First-principles data

CrMn₃Na₄S₈ (space group C2/m) by r2SCAN → unit cell volume (Z = 2) 582.4 Å³
In₂Pd (space group Fm-3m) by r2SCAN → unit cell volume (12 atoms) 261.4 Å³
AsGa₃N₂ (space group Imm2) by MACE-MPA-0 (machine-learned potential) → unit cell volume (12 atoms) 179.8 Å³, volume per atom 14.98 Å³
As₂Ga₄PSb (space group I-42m) by PBE+D3 → unit cell volume 385.9 Å³, number of formula units Z 2
BaZn2Si (space group Cmcm) by BEEF-vdW → unit cell volume (Z = 4) 377.7 Å³, volume per atom 23.61 Å³
magnesium ditelluride (space group Pnnm) by PET-OMAD-S (machine-learned potential) → unit cell volume 177.1 Å³, number of formula units Z 2
GeOYb₃ (space group Pnma) by r2SCAN+rVV10 → unit cell volume 399.0 Å³, number of atoms in the cell 20, volume per atom 19.95 Å³
CuNi (space group P4/nmm) by PET-OMat-S (machine-learned potential) → unit cell volume 44.87 Å³, number of atoms in the cell 4
O₈Sn₃Zr (space group I-42m) by PBEsol → unit cell volume 273.5 Å³, number of atoms in the cell 24
Hf₃Si₂Te₂Zr (space group P3m1) by HSE06 → unit cell volume 172.1 Å³, number of atoms in the cell 8
As₂Br₂SSe (space group Pm) by r2SCAN+rVV10 → unit cell volume 156.2 Å³, number of atoms in the cell 6, volume per atom 26.03 Å³
BaY (space group Cmmm) by PBEsol → unit cell volume (Z = 2) 158.1 Å³